r²SCAN gives tetragonal CdZnTe<sub>2</sub> [I-42d] a n<sub>o</sub> of 2.783 and a n (E ∥ c) of 2.761.